Simulation summary

Compound, Symmetry, Method, Remark, Result
BaHfN2, "P4/nmm, no. 129", GGA-PBE, or more, electron mass in the heaviest direction 50 mₑ
BaIn2Br4, "Pmmn, no. 59", r2SCAN+rVV10, or more, electron mass in the heaviest direction 50 mₑ
KSnSeCl, Pmn21, r2SCAN+rVV10, or more, electron mass in the heaviest direction 50 mₑ; hole mass in the heaviest direction 50 mₑ
AgLu2CuSe4, "P3m1, no. 156", "a calculation of effective masses (r2SCAN on HSE06's structure, without spin-orbit coupling)", or more, electron mass in the heaviest direction 50 mₑ